Task: estimate the AM05 result for AgBr3 in R-3m.
Answer: unit cell volume (hexagonal axes, Z = 3) 374.8 Å³ and volume per atom 31.23 Å³

Task: estimate the r²SCAN result for AlBe₂F₇ in C2.
Answer: unit cell volume (Z = 2) 207.2 Å³

Q: What does r²SCAN give for Si₄TaTi in P6₂22?
A: The unit cell volume is 255.4 Å³ and the number of formula units Z is 3.

Task: estimate the r²SCAN result for AgCu₇P₁₆ in P1.
Answer: unit cell volume (24 atoms) 392.2 Å³

Q: What does PET-MAD-S 1.6 (machine-learned potential) give for AsGaIn₄Sb₄ in Imm2?
A: The unit cell volume (20 atoms) is 647.6 Å³.

Task: estimate the vdW-DF-C09 result for CdCu₂O₄Sn in P4mm.
Answer: unit cell volume 104.6 Å³, number of formula units Z 1 and volume per atom 13.07 Å³

Q: What does LDA give for Ca₃In₂O₅Se in P4/mmm?
A: The unit cell volume is 172.9 Å³ and the number of atoms in the cell is 11.

Q: What does optB88-vdW give for magnesium bromide in P-3m1?
A: The unit cell volume (3 atoms) is 80.58 Å³.

Task: estimate the rev-vdW-DF2 result for Te₄WZr in P2/m.
Answer: unit cell volume 162.0 Å³ and number of atoms in the cell 6

Q: What does MS0 give for Al₇PSb₆ in I-4m2?
A: The unit cell volume (Z = 2) is 791.9 Å³ and the volume per atom is 28.28 Å³.

Q: What does MACE-MPA-0 (machine-learned potential) give for LaInOSe2 in P4/nmm?
A: The unit cell volume is 232.3 Å³ and the number of formula units Z is 2.

Q: What does PET-OMAD-S (machine-learned potential) give for Mo₂Sn₆W in C222?
A: The unit cell volume (18 atoms) is 343.6 Å³.

Q: What does r²SCAN+rVV10 give for GeS₄Sb₂ in R-3m?
A: The unit cell volume (hexagonal axes, 21 atoms) is 472.3 Å³.

Q: What does r²SCAN give for AlGaSe₃ in Cc?
A: The unit cell volume is 559.9 Å³, the number of atoms in the cell is 20 and the volume per atom is 28.00 Å³.

Q: What does SevenNet-l3i5 (machine-learned potential) give for CSi3 in Cm?
A: The unit cell volume is 246.1 Å³ and the number of atoms in the cell is 16.

Q: What does r²SCAN+rVV10 give for BeILa₂Ni in P-6m2?
A: The unit cell volume (Z = 1) is 127.2 Å³.

Task: estimate the LDA result for Bi₂GeS₂Te₂ in R3m.
Answer: unit cell volume (hexagonal axes, 21 atoms) 558.4 Å³ and volume per atom 26.59 Å³

Q: What does r²SCAN+rVV10 give for AgCl₆Na₂Sn in R3?
A: The unit cell volume (hexagonal axes) is 745.2 Å³ and the number of formula units Z is 3.

Task: estimate the r²SCAN result for Co₃Ga₂Mn in P2/m.
Answer: unit cell volume 70.16 Å³ and number of atoms in the cell 6

Task: estimate the SOGGA result for La₂Sn₃Zn₅ in P-4m2.
Answer: unit cell volume (Z = 1) 217.2 Å³

Q: What does r²SCAN+rVV10 give for arsenic monoxide in P2₁/c?
A: The unit cell volume is 131.6 Å³, the number of atoms in the cell is 8 and the volume per atom is 16.45 Å³.

Task: estimate the r²SCAN result for CaGeZn₃ in I4mm (remark: doubtful: it relaxed to a cell whose proportions differ from the given one's by over 8%).
Answer: unit cell volume 184.6 Å³ and number of formula units Z 2

Task: estimate the r²SCAN result for Hf₃Ir in Pm-3n.
Answer: unit cell volume 152.2 Å³, number of formula units Z 2 and volume per atom 19.03 Å³

Task: estimate the r²SCAN result for IrPt₂Si₃ in P4/mmm.
Answer: unit cell volume 83.65 Å³ and number of atoms in the cell 6